Crystal	Symmetry	Theory	Result
D022 Ni₃Nb	-	vdW-DF-cx	volume of the unit cell (8 atoms) 96.57 Å³; volume per atom 12.07 Å³
LaPdBi	P63mc	r2SCAN+rVV10	volume of the conventional unit cell 155.9 Å³; number of atoms in the cell 6; volume per atom 25.98 Å³
Y₂Si	R3̄m, No. 166	LAK	unit cell volume (hexagonal axes) 277.3 Å³; number of atoms in the cell 9
CdMgS₂	Pmc2₁, No. 26	r2SCAN+D3(BJ)-ATM	conventional cell volume 189.6 Å³; number of atoms in the cell 8
HfMgSb	P4/nmm, No. 129	MS-B86bl	unit cell volume (6 atoms) 136.5 Å³
La12NiAuIn4	P-62m	r²SCAN	cell volume 570.3 Å³; number of formula units Z 1
CrNb₃	Immm, No. 71	GGA-PBEsol	cell volume V (8 atoms) 127.8 Å³; volume per atom 15.97 Å³
Cd₂SSe	P3m1, No. 156	GGA-PBE	cell volume V 111.7 Å³; number of formula units Z 1; volume per atom 27.93 Å³
WMo₃V₄	Fmmm, No. 69	HSEsol	cell volume 446.5 Å³; number of formula units Z 4; volume per atom 13.95 Å³
Cu₇Se₄	I4₁, No. 80	r²SCAN	unit cell volume (Z = 4) 778.8 Å³
Ni10HgAu	C2/m	SevenNet-l3i5 (machine-learned potential)	unit-cell volume 292.9 Å³; number of formula units Z 2; volume per atom 12.21 Å³
B1 RbCl	-	GGA-PBE	unit cell volume (Z = 4) 300.8 Å³; volume per atom 37.60 Å³
Al₈CuY₂₃O₄₈	Pm, No. 6	r²SCAN	unit cell volume (80 atoms) 1043 Å³; volume per atom 13.04 Å³
Ni₃VSi₄	Pm, No. 6	GGA-PBEsol	unit cell volume (8 atoms) 96.81 Å³
wurtzite CdTe	-	PET-MAD-S 1.6 (machine-learned potential)	cell volume V (Z = 2) 140.9 Å³
Ni5Cu4	I4/mmm	r²SCAN	cell volume V 195.5 Å³; number of formula units Z 2
AlAg	Cmme, No. 67	HSE06	unit cell volume 268.5 Å³; number of atoms in the cell 16
ZnPbO3	R-3	r²SCAN	cell volume (hexagonal axes) 368.2 Å³; number of formula units Z 6
Al₄As₂PSb	I4̄, No. 82	r²SCAN	cell volume 380.0 Å³; number of formula units Z 2; volume per atom 23.75 Å³
GaAu₂LaGe	P4/nmm, No. 129	r²SCAN	conventional cell volume 208.2 Å³; number of atoms in the cell 10; volume per atom 20.82 Å³
Sn₂Ni₃Mn	P3̄m1, No. 164	r²SCAN	volume of the conventional unit cell (Z = 1) 85.92 Å³; volume per atom 14.32 Å³
InLaTe₂	R3̄m, No. 166	r2SCAN+rVV10	volume of the unit cell (hexagonal axes, Z = 3) 438.0 Å³
WSi₃C₄	Amm2, No. 38	LDA	unit cell volume (16 atoms) 175.5 Å³
gahnite (Al₂ZnO₄)	-	r²SCAN	volume of the unit cell 527.3 Å³; number of formula units Z 8; volume per atom 9.415 Å³
AlTi₃	P6₃/mmc, No. 194	HISS	conventional cell volume (8 atoms) 130.4 Å³
Ni₄V₂HfAs₄	Pm, No. 6	r²SCAN	cell volume V (Z = 1) 160.5 Å³
CdZn3S4	P3m1	r²SCAN	unit cell volume 167.4 Å³; number of atoms in the cell 8
TiHfSr₂O₆	I4/m, No. 87	PET-MAD-S 1.6 (machine-learned potential)	unit cell volume 255.4 Å³; number of formula units Z 2; volume per atom 12.77 Å³
TaHfTi₂C₂N₂	C2/m, No. 12	r²SCAN	volume of the unit cell (32 atoms) 341.2 Å³
RhSbSe	Pmn2₁, No. 31	r²SCAN	volume of the unit cell 124.7 Å³; number of atoms in the cell 6; volume per atom 20.78 Å³
SnCdCu₂SeSTe₂	Cm, No. 8	r²SCAN	unit-cell volume (16 atoms) 422.3 Å³; volume per atom 26.39 Å³
GaMg₂Si	Amm2, No. 38	r2SCAN-L	cell volume V 151.2 Å³; number of formula units Z 2